Simulation summary

Formula, Space group, Functional, Remark, Result
CaGa4O7, C2/c, DFT-PBEsol, -, volume of the conventional unit cell (48 atoms) 650.5 Å³
tetragonal AuHg₃Y₄, "P4/mmm, no. 123", DFT-r2SCAN, -, volume of the conventional unit cell 198.5 Å³; number of atoms in the cell 8
orthorhombic Nb₂PdTa₄Te, "Cmcm, no. 63", DFT-PBEsol, -, volume of the conventional unit cell 604.5 Å³; number of atoms in the cell 32
rhombohedral CSi₇, "R3, no. 146", DFT-PBEsol, -, volume of the conventional unit cell (hexagonal axes) 372.8 Å³; number of atoms in the cell 24
monoclinic As₃Ba₈K₄O₄Sb, "Pm, no. 6", r²SCAN+rVV10, -, volume of the conventional unit cell 576.4 Å³; number of formula units Z 1
tetragonal BeN₂O₆, "I-42d, no. 122", r²SCAN+rVV10, -, volume of the conventional unit cell (Z = 4) 741.2 Å³
BeGeAs2, I-42d, PET-OMat-S (machine-learned potential), -, volume of the conventional unit cell 325.1 Å³; number of atoms in the cell 16
orthorhombic NiSr₃Zn₂, "Pnma, no. 62", DFT-r2SCAN, -, volume of the conventional unit cell 717.8 Å³; number of atoms in the cell 24; volume per atom 29.91 Å³
LiBaN, P42/mmc, DFT-PBEsol, -, volume of the conventional unit cell (6 atoms) 119.6 Å³; volume per atom 19.94 Å³
FeCo2, I4/mmm, DFT-r2SCAN, -, volume of the conventional unit cell (6 atoms) 67.50 Å³
Ga2GeO5, Cmcm, SevenNet-l3i5 (machine-learned potential), -, volume of the conventional unit cell (32 atoms) 356.8 Å³; volume per atom 11.15 Å³
NiAu8, I4/mmm, HSE03, -, volume of the conventional unit cell 303.2 Å³; number of formula units Z 2
millerite (NiS), R3m, DFT-PBEsol, -, "volume of the conventional unit cell (hexagonal axes, Z = 9) 237.4 Å³; volume per atom 13.19 Å³"
C16 NiZr₂, -, "r²SCAN, at 300 K with vibrations", -, volume of the conventional unit cell (12 atoms) 222.0 Å³; volume per atom 18.50 Å³
tetragonal B₂CLu, "P4/mbm, no. 127", DFT-r2SCAN, -, volume of the conventional unit cell (16 atoms) 163.7 Å³; volume per atom 10.23 Å³
BeZnSi2As4, I-42m, PET-OMAD-S (machine-learned potential), -, volume of the conventional unit cell 319.8 Å³; number of atoms in the cell 16
rhombohedral C₄Cl₃CoO₄Si, "R3, no. 146", r²SCAN+D3(BJ), -, "volume of the conventional unit cell (hexagonal axes, Z = 3) 732.7 Å³; volume per atom 18.79 Å³"
cubic NbW, "Pm-3m, no. 221", DFT-r2SCAN, -, volume of the conventional unit cell (Z = 1) 33.66 Å³
tetragonal Ag₂Au₄Y, "I4/mmm, no. 139", DFT-PBEsol, -, volume of the conventional unit cell 262.1 Å³; number of atoms in the cell 14
orthorhombic F₇LiMn₃, "Cmcm, no. 63", r²SCAN+U, -, volume of the conventional unit cell 511.7 Å³; number of atoms in the cell 44; volume per atom 11.63 Å³
BaSrF2, R-3m, DFT-r2SCAN, -, volume of the conventional unit cell (hexagonal axes) 340.8 Å³; number of formula units Z 3
trigonal C₆Mn₂N₆Ru, "P-31m, no. 162", DFT-r2SCAN, -, volume of the conventional unit cell 211.6 Å³; number of formula units Z 1
tetragonal AlInN₂, "P4/mmm, no. 123", DFT-PBE, -, volume of the conventional unit cell 44.09 Å³; number of formula units Z 1
tetragonal As₂S₂Se, "I4₁md, no. 109", PBEsol+D3, doubtful: it relaxed to a cell whose proportions differ from the given one's by over 8%, volume of the conventional unit cell 490.1 Å³; number of atoms in the cell 20
monoclinic Ba₂Br₉Ca₄Cl₃, "Pm, no. 6", DFT-PBE, -, volume of the conventional unit cell 655.0 Å³; number of formula units Z 1; volume per atom 36.39 Å³
zinc-blende SZn, "F-43m, no. 216", DFT-r2SCAN, -, volume of the conventional unit cell 156.5 Å³; number of formula units Z 4; volume per atom 19.56 Å³
NaCl-type BaO, -, DFT-r2SCAN, -, volume of the conventional unit cell 170.5 Å³; number of atoms in the cell 8
rhombohedral F₃NaNi, "R3c, no. 161", r²SCAN+U, -, "volume of the conventional unit cell (hexagonal axes, Z = 6) 348.3 Å³; volume per atom 11.61 Å³"
cubic CoSbTe, "P2₁3, no. 198", DFT-r2SCAN, -, volume of the conventional unit cell 244.1 Å³; number of formula units Z 4; volume per atom 20.34 Å³
CaTi2Ir3, P4/mmm, DFT-PBEsol, -, volume of the conventional unit cell 97.00 Å³; number of atoms in the cell 6
Sn3STe5, P3m1, DFT (LDA), -, volume of the conventional unit cell (Z = 1) 248.1 Å³
FePt2Zn, P4/mmm, optB88-vdW, -, volume of the conventional unit cell 57.35 Å³; number of atoms in the cell 4; volume per atom 14.34 Å³